First-principles data

1. AlSb<sub>0.364</sub>P<sub>0.636</sub> in F-43m, randomly substituted solid solution: r2SCAN+rVV10 mean nearest neighbour distances (Al–Sb) 2.61 Å, mean nearest neighbour distances (Al–P) 2.40 Å
2. Gd0.75La1.25CuO4 in I4/mmm, random alloy: DFT (r2SCAN) mean nearest neighbour distances (Gd–O) 2.28 Å, mean nearest neighbour distances (La–O) 2.37 Å
3. CaV0.75Sn0.25O3 in Pnma, random alloy: r2SCAN+U mean nearest neighbour distances (V–O) 1.94 Å, mean nearest neighbour distances (Sn–O) 2.04 Å
4. Ir<sub>0.25</sub>Ti<sub>0.75</sub>O<sub>2</sub> in P4<sub>2</sub>/mnm, randomly substituted solid solution: DFT (r2SCAN) mean nearest neighbour distances (Ir–O) 1.99 Å, mean nearest neighbour distances (Ti–O) 1.96 Å
5. Pt<sub>3</sub>Ge<sub>0.25</sub>Ga<sub>0.75</sub> in I4/mcm, randomly substituted solid solution: DFT (r2SCAN) mean nearest neighbour distances (Pt–Ge) 2.78 Å, mean nearest neighbour distances (Pt–Ga) 2.78 Å
6. Cu<sub>2</sub>ZrIn<sub>0.5</sub>Al<sub>0.5</sub> in Fm-3m, randomly substituted solid solution: DFT (r2SCAN) mean nearest neighbour distances (Cu–In) 2.78 Å, mean nearest neighbour distances (Cu–Al) 2.68 Å
7. LaPd0.75Ni0.25Ge2 in Cmcm, random alloy: DFT (r2SCAN) mean nearest neighbour distances (Pd–Ge) 2.52 Å, mean nearest neighbour distances (Ni–Ge) 2.40 Å
8. Y<sub>6</sub>W<sub>0.5</sub>Te<sub>0.5</sub>O<sub>12</sub> in R-3, randomly substituted solid solution: DFT (r2SCAN) mean nearest neighbour distances (W–O) 1.94 Å, mean nearest neighbour distances (Te–O) 1.95 Å